First-principles data

Q: What does r2SCAN give for ScZrRu (space group No. 63)?
A: The R(450 nm) is 51 %, the R(550 nm) is 54 %, the R(633 nm) is 57 % and the R(650 nm) is 57 %.